Simulation summary

Q: What does r2SCAN+rVV10 give for orthorhombic BaAl2Te2Se2 in Cccm (temperature: 300 K)?
A: The lattice contribution to the thermal conductivity parallel to a is 2.4 W/mK, the lattice thermal conductivity along [010] is 1.1 W/mK and the κ_lat (c axis) is 1.1 W/mK.

Q: What does HSE06 give for trigonal MgCd3Hg2Te6 in P3m1?
A: The lowest zone-center optical phonon frequency (negative if imaginary) is 17.76 cm^-1.

Task: estimate the SevenNet-0 (machine-learned potential) result for trigonal WNbSi4C6 in P3m1.
Answer: bulk modulus B0 208 GPa

Task: estimate the r²SCAN result for tetragonal Nb5Si4 in P41212.
Answer: average Bader charge of Nb 0.88 e and average Bader charge of Si -1.10 e

Task: estimate the r²SCAN result for monoclinic Nb7P4 in C2/m (remark: metallic, and in good metals electrons carry most of the heat).
Answer: electronic contribution to the thermal conductivity (WF law, PBEsol, 300 K) 7.8 W/mK, B/G ratio 1.89, longitudinal sound velocity 6.97 km/s, transverse speed of sound 3.88 km/s, Debye velocity 4.32 km/s, Debye temperature 513 K and κ_min 1.3 W/mK

Q: What does r2SCAN+rVV10 give for Ni2MoS2Se4 in P3m1?
A: The calculated density is 5.732 g/cm3, the mean nearest-neighbour distance is 2.392 Å, the lattice parameter a is 3.289 Å, the unit-cell parameter c is 18.35 Å and the average nearest-neighbor distance at the 6-coordinate Ni site is 2.375 Å.

Task: estimate the r2SCAN+rVV10 result for tetragonal AgMn2InTe4 in I-42m (temperature: 300 K).
Answer: cutoff frequency for 50% of the phonon heat transport in 100 nm grains 29 cm^-1 and cutoff frequency for 90% of the phonon heat transport in 100 nm grains 82 cm^-1

Task: estimate the r²SCAN result for tetragonal TiPt12Zn3 in P4/mmm.
Answer: Drude plasma energy ħΩ_p 4.46 eV, RMS Fermi velocity 3.84 ×10⁵ m/s, product of electrical resistivity ρ and carrier mean free path λ 10.4 ×10⁻¹⁶ Ω m², lowest Drude plasma frequency 3.46 eV, maximum plasma energy ħω_p 4.88 eV and figure of merit ρλ along the optimal transport axis 8.82 ×10⁻¹⁶ Ω m²

Q: What does r²SCAN give for tetragonal Ca2Al2SiO7 in P-421m (remark: without LO-TO splitting)?
A: The top zone-centre optical mode is 1011 cm^-1.

Q: What does r2SCAN+U give for orthorhombic CoSn2O5 in Cmcm (temperature: 300 K)?
A: The lattice thermal conductivity is 7.2 W/mK, the κL (isotopically pure) is 7.3 W/mK, the lattice thermal conductivity of a polycrystal with 100 nm grains is 4.4 W/mK, the lattice contribution to the thermal diffusivity is 3.0 mm²/s, the constant-volume heat capacity is 2.43 MJ/(m³ K) and the anharmonic phonon line width in % of frequency (heat-capacity-weighted average) is 2.7.

Task: estimate the r²SCAN result for orthorhombic Sc3Mn4Ge4(1 2 1) surface in Immm.
Answer: electron work function 4.11 eV

Task: estimate the r²SCAN result for Cu5AlSi2 in Pbam.
Answer: Cu 3d electron count per atom (filled states) 9.7, Cu 3d-band center vs. EF (occupied states) -3.97 eV, Al 3p electron count per atom (filled states) 2.5, Al 3p-band center vs. EF (occupied states) -5.38 eV, Si 3p electron count per atom (filled states) 3.3 and Si 3p-band center vs. EF (occupied states) -4.56 eV

Task: estimate the r²SCAN result for rhombohedral LiCu3Re6Te3Se6S2 in R-3c.
Answer: calculated density 7.54 g/cm3, energy above the convex hull of competing phases 35 meV per atom and E_coh 4.52 eV atom⁻¹

Task: estimate the LDA result for monoclinic InGaTeS in Pm (0% unlike-species pairs, Pm ordering) (remark: doubtful: it includes the strain energy of another functional's geometry).
Answer: E − E(Pm order, 100% unlike pairs) 9.438 meV per atom

Task: estimate the r²SCAN result for CaLa2Ru in R3m.
Answer: E_coh 4.22 eV atom⁻¹ and calculated density 4.84 g/cm3

Q: What does GGA-PBEsol give for ZrNbPt6 in P4/mmm?
A: The bulk modulus B0 is 264 GPa.

Task: estimate the r²SCAN result for orthorhombic La3Ag3Ga8 in Immm.
Answer: average volume of lanthanum atoms by Bader partitioning 22.4 Å3, average volume of silver atoms by Bader partitioning 20.7 Å3 and average volume of gallium atoms by Bader partitioning 19.7 Å3

Q: What does r²SCAN give for orthorhombic Fe7Ni5 in Cmmm?
A: The stiffness matrix element C44 is 117 GPa, the stiffness matrix element C55 is 126 GPa and the stiffness matrix element C66 is 60.4 GPa.

Task: estimate the r²SCAN result for BaCu5Al2 in Immm.
Answer: modulus of the aluminum nuclear quadrupole coupling e²Qq/h 8.41 MHz and highest-frequency Al NQR line 2.52 MHz

Q: What does r²SCAN give for orthorhombic Al5As2PSe3 in Pmm2 (temperature: 300 K)?
A: The cubic anharmonic force as a percentage of the harmonic force at classical thermal displacements is 16, the four-phonon share of heat-carrying phonon scattering in per cent is 14 and the 100 × κC/(κP + κC) is 1.

Q: What does HISS give for TiNiGe in Pnma?
A: The calculated band gap is 0.00 eV.

Q: What does r2SCAN+rVV10 give for MgHgSe2 in Cm (at 300 K)?
A: The lattice contribution to the thermal conductivity parallel to a is 0.60 W/mK, the lattice thermal conductivity along [010] is 1.1 W/mK and the κ_lat (c axis) is 0.61 W/mK.

Q: What does r2SCAN+rVV10 give for orthorhombic Ba2MgSe3 in Pnma (temperature: 600 K)?
A: The median mean free path of heat-carrying phonons is 10 nm, the median speed of heat-carrying phonons is 1.8 km/s and the median τ of heat-carrying phonons is 5.5 ps.

Q: What does r²SCAN give for tetragonal VW7 in P4/mmm?
A: The Drude plasma energy ħΩ_p is 6.45 eV, the RMS Fermi velocity is 8.33 ×10⁵ m/s, the product of electrical resistivity ρ and carrier mean free path λ is 10.8 ×10⁻¹⁶ Ω m², the lowest Drude plasma frequency is 6.42 eV, the maximum plasma energy ħω_p is 6.47 eV and the figure of merit ρλ along the optimal transport axis is 10.8 ×10⁻¹⁶ Ω m².